First-principles data

Ag2Al in Fm-3m was studied in r2SCAN, where its unit cell volume equals 227.2 Å³ and its number of atoms in the cell equals 12.
berthierite (FeSb2S4) in Pnma was studied in rev-vdW-DF2, where its unit cell volume equals 552.7 Å³ and its number of formula units Z equals 4.
γ-P3N5 was studied in PET-OMat-S+D3(BJ) (machine-learned potential), where its unit cell volume (16 atoms) equals 147.5 Å³ and its volume per atom equals 9.220 Å³.
Within PBE, the tantalum niobium phosphide TaNbP2 in P-6m2 is found to have a unit cell volume of 127.8 Å³ and a number of formula units Z of 2.
Within PET-MAD-S 1.6 (machine-learned potential), In2Ga2Sb3As in Pm is found to have a unit cell volume (8 atoms) of 242.3 Å³ and a volume per atom of 30.28 Å³.
Within PBEsol, Pt5Al6 in Immm is found to have a unit cell volume (Z = 2) of 329.9 Å³.
Within r2SCAN, bcc Mg is found to have a unit cell volume of 44.72 Å³ and a number of atoms in the cell of 2.
Within r²SCAN+rVV10, Mg2Rh in I4/mmm is found to have a unit cell volume of 100.1 Å³ and a number of atoms in the cell of 6.
Within vdW-DF3-opt2, the zirconium cobalt germanide Zr2CoGe in P2_1/m is found to have a unit cell volume (8 atoms) of 140.0 Å³ and a volume per atom of 17.50 Å³.
TiNi6Al in P4/mmm was studied in HSE06, where its unit cell volume equals 88.90 Å³ and its number of formula units Z equals 1.
Within SevenNet-l3i5 (machine-learned potential), B2 CdCa in Pm-3m is found to have a unit cell volume of 57.60 Å³ and a number of atoms in the cell of 2.
Within PBE+U, Fe2GeO in Cmmm (remark: doubtful: it relaxed to a cell whose proportions differ from the given one's by over 8%) is found to have a unit cell volume (Z = 2) of 123.8 Å³.
the hafnium aluminum carbide HfAlC2 in P4/mmm was studied in PET-MAD-S 1.6 (machine-learned potential), where its unit cell volume (4 atoms) equals 44.76 Å³.
Within PBEsol, BiCaPb2Br2Cl in P4/mmm is found to have a unit cell volume (Z = 1) of 237.5 Å³.
Within r²SCAN+D3(BJ), CuInI4 in C2/m is found to have a unit cell volume of 402.1 Å³ and a number of formula units Z of 2.
Within PBEsol, CuZn in R-3m is found to have a unit cell volume (hexagonal axes) of 74.21 Å³ and a number of formula units Z of 3.
MgPd5 intermetallic in Cmmm was studied in r2SCAN, where its unit cell volume (Z = 2) equals 180.6 Å³.
the copper silver bromide Cu3AgBr4 in P-43m was studied in PBEsol, where its unit cell volume (Z = 1) equals 187.2 Å³.
the gadolinium platinum antimonide GdPt5Sb in R-3 was studied in r2SCAN, where its unit cell volume (hexagonal axes, 42 atoms) equals 769.9 Å³.
Within LDA, Au6CTe in P-6m2 is found to have a unit cell volume of 144.1 Å³ and a number of atoms in the cell of 8.
VPtGa intermetallic in P6_3/mmc was studied in r2SCAN (remark: not the ground state; doubtful), where its unit cell volume (6 atoms) equals 85.99 Å³.
Within r2SCAN, Cu2HgSiSe4 in Pmn21 is found to have a unit cell volume (Z = 2) of 360.5 Å³.
BaLiSbICl5 in P1 was studied in PET-OMat-S (machine-learned potential), where its unit cell volume equals 288.4 Å³, its number of formula units Z equals 1 and its volume per atom equals 32.05 Å³.
MnCu2GeS4 in I-42m was studied in SCAN, where its unit cell volume (16 atoms) equals 301.4 Å³.
Within SevenNet-0 (machine-learned potential), CuSr2PAs in Cmc2_1 is found to have a unit cell volume (Z = 4) of 530.5 Å³ and a volume per atom of 26.52 Å³.
the magnesium ruthenium aluminum boride Mg2Ru5AlB2 in P4/mbm was studied in r2SCAN, where its unit cell volume (Z = 2) equals 255.6 Å³.
the rubidium plutonium osmium oxide Rb2Pu3OsO12 in P-1 was studied in r²SCAN+U, where its unit cell volume equals 279.9 Å³, its number of formula units Z equals 1 and its volume per atom equals 15.55 Å³.
ZrRuSi in P4/nmm was studied in LDA, where its unit cell volume equals 97.71 Å³ and its number of formula units Z equals 2.
Within r2SCAN, Ga in R-3m is found to have a unit cell volume (hexagonal axes, 9 atoms) of 160.5 Å³ and a volume per atom of 17.83 Å³.
Within r2SCAN, the lithium palladium boride Li2Pd3B in P4_332 is found to have a unit cell volume of 310.6 Å³ and a number of atoms in the cell of 24.
Sr2CoB2O6 in C2/m was studied in r²SCAN+U, where its unit cell volume equals 251.5 Å³, its number of atoms in the cell equals 22 and its volume per atom equals 11.43 Å³.
Within r²SCAN+U, Mn2HF3 in P-3m1 is found to have a unit cell volume (12 atoms) of 154.8 Å³ and a volume per atom of 12.90 Å³.